Calculated properties

Crystal, Symmetry, Theory, Result
cerium cadmium tin oxide (Ce2CdSnO6), "R3, no. 146", MACE-MPA-0+D3(BJ) (machine-learned potential), "cell volume V (hexagonal axes, Z = 3) 461.5 Å³; volume per atom 15.38 Å³"
Sc-Pd-Ga compound ScPd2Ga4, "R-3m, no. 166", DFT (PBEsol), unit-cell volume (hexagonal axes) 344.0 Å³; number of atoms in the cell 21